Calculated properties

Formula & Symmetry & Theory & Result \\
\hline
Sr2Ru2P2N & C2/m & r2SCAN & volume of the conventional unit cell 260.1 Å³; number of atoms in the cell 14 \\
CuThNTe & P4/nmm, tetragonal & r2SCAN & cell volume V (Z = 2) 162.6 Å³ \\
Mo3Se3STe2 & Cm & r2SCAN+rVV10 & unit-cell volume (Z = 2) 393.7 Å³ \\
MgTi$_5$N$_6$ & C2/m, monoclinic & r2SCAN & unit cell volume 227.9 Å³; number of formula units Z 2 \\
VCrPt6 & P4/mmm & PBEsol & unit cell volume (8 atoms) 115.4 Å³ \\
HfMoSn$_2$Se$_8$ & C2/m, monoclinic & rev-vdW-DF2 & unit cell volume (Z = 2) 593.5 Å³ \\
InGa$_2$Al$_2$P$_5$ & I$\bar{4}$m2, tetragonal & GFN1-xTB (tight binding) & cell volume V 453.0 Å³; number of atoms in the cell 20 \\
InGaN$_2$ & I$\bar{4}$2d, tetragonal & r2SCAN & unit-cell volume 213.1 Å³; number of formula units Z 4 \\